Q: What does r2SCAN give for Nb₆RuIn (No. 200)?
A: The TCR at room temperature is 0.37 % per K, the ρ(77 K) is 8.4 μΩ cm, the 8 nm wire resistivity at room temperature along the best of three axes is 73 μΩ cm, the current-weighted electron mean free path at room temperature is 2.7 nm, the Drude lifetime τ_D at room temperature is 6.8 fs and the electronic thermal conductivity LσT at room temperature (Wiedemann–Franz) is 13 W m⁻¹ K⁻¹.

Q: What does r2SCAN give for Ba2Zn (I4/mmm)?
A: The TCR at room temperature is 0.34 % per K, the ρ(77 K) is 10 μΩ cm, the 8 nm wire resistivity at room temperature along the best of three axes is 55 μΩ cm, the current-weighted electron mean free path at room temperature is 4.6 nm, the Drude lifetime τ_D at room temperature is 8.6 fs and the electronic thermal conductivity LσT at room temperature (Wiedemann–Franz) is 16 W m⁻¹ K⁻¹.

Task: estimate the r2SCAN result for D03 PrMg₃.
Answer: TCR at room temperature 0.36 % per K, ρ(77 K) 3.7 μΩ cm, 8 nm wire resistivity at room temperature along the best of three axes 38 μΩ cm, current-weighted electron mean free path at room temperature 8.6 nm, Drude lifetime τ_D at room temperature 13 fs and electronic thermal conductivity LσT at room temperature (Wiedemann–Franz) 36 W m⁻¹ K⁻¹

Task: estimate the PBEsol + SOC result for BaAu (No. 62).
Answer: TCR at room temperature 0.34 % per K, ρ(77 K) 14 μΩ cm, 8 nm wire resistivity at room temperature along the best of three axes 72 μΩ cm, current-weighted electron mean free path at room temperature 5.7 nm, Drude lifetime τ_D at room temperature 14 fs and electronic thermal conductivity LσT at room temperature (Wiedemann–Franz) 12 W m⁻¹ K⁻¹

Q: What does r2SCAN give for Y5MgAg4 (P4/mmm)?
A: The TCR at room temperature is 0.35 % per K, the ρ(77 K) is 6.0 μΩ cm, the 8 nm wire resistivity at room temperature along the best of three axes is 37 μΩ cm, the current-weighted electron mean free path at room temperature is 5.2 nm, the Drude lifetime τ_D at room temperature is 9.6 fs and the electronic thermal conductivity LσT at room temperature (Wiedemann–Franz) is 25 W m⁻¹ K⁻¹.

Q: What does r2SCAN give for LaMgPd₂P₂ (No. 164)?
A: The TCR at room temperature is 0.35 % per K, the ρ(77 K) is 9.9 μΩ cm, the 8 nm wire resistivity at room temperature along the best of three axes is 50 μΩ cm, the current-weighted electron mean free path at room temperature is 4.2 nm, the Drude lifetime τ_D at room temperature is 6.7 fs and the electronic thermal conductivity LσT at room temperature (Wiedemann–Franz) is 15 W m⁻¹ K⁻¹.

Q: What does r2SCAN give for Y₂Sc₂O (No. 123)?
A: The TCR at room temperature is 0.36 % per K, the ρ(77 K) is 10 μΩ cm, the 8 nm wire resistivity at room temperature along the best of three axes is 57 μΩ cm, the current-weighted electron mean free path at room temperature is 2.7 nm, the Drude lifetime τ_D at room temperature is 7.3 fs and the electronic thermal conductivity LσT at room temperature (Wiedemann–Franz) is 12 W m⁻¹ K⁻¹.

Q: What does r2SCAN give for YAuAl3 (I4mm)?
A: The TCR at room temperature is 0.37 % per K, the ρ(77 K) is 2.9 μΩ cm, the 8 nm wire resistivity at room temperature along the best of three axes is 44 μΩ cm, the current-weighted electron mean free path at room temperature is 14 nm, the Drude lifetime τ_D at room temperature is 15 fs and the electronic thermal conductivity LσT at room temperature (Wiedemann–Franz) is 42 W m⁻¹ K⁻¹.

Q: What does r2SCAN give for LaPdAg₂ (No. 63)?
A: The TCR at room temperature is 0.34 % per K, the ρ(77 K) is 5.6 μΩ cm, the 8 nm wire resistivity at room temperature along the best of three axes is 32 μΩ cm, the current-weighted electron mean free path at room temperature is 8.2 nm, the Drude lifetime τ_D at room temperature is 14 fs and the electronic thermal conductivity LσT at room temperature (Wiedemann–Franz) is 29 W m⁻¹ K⁻¹.

Q: What does PBEsol + SOC give for Pt₂In₃ (No. 164)?
A: The TCR at room temperature is 0.34 % per K, the ρ(77 K) is 2.2 μΩ cm, the 8 nm wire resistivity at room temperature along the best of three axes is 25 μΩ cm, the current-weighted electron mean free path at room temperature is 18 nm, the Drude lifetime τ_D at room temperature is 18 fs and the electronic thermal conductivity LσT at room temperature (Wiedemann–Franz) is 69 W m⁻¹ K⁻¹.

Q: What does r2SCAN give for Y₂Rh₂CuSi₃ (No. 38)?
A: The TCR at room temperature is 0.38 % per K, the ρ(77 K) is 3.2 μΩ cm, the 8 nm wire resistivity at room temperature along the best of three axes is 37 μΩ cm, the current-weighted electron mean free path at room temperature is 7.9 nm, the Drude lifetime τ_D at room temperature is 13 fs and the electronic thermal conductivity LσT at room temperature (Wiedemann–Franz) is 30 W m⁻¹ K⁻¹.

Task: estimate the PBEsol + SOC result for Hf₃Se₂ (No. 139).
Answer: TCR at room temperature 0.35 % per K, ρ(77 K) 6.1 μΩ cm, 8 nm wire resistivity at room temperature along the best of three axes 41 μΩ cm, current-weighted electron mean free path at room temperature 7.9 nm, Drude lifetime τ_D at room temperature 13 fs and electronic thermal conductivity LσT at room temperature (Wiedemann–Franz) 24 W m⁻¹ K⁻¹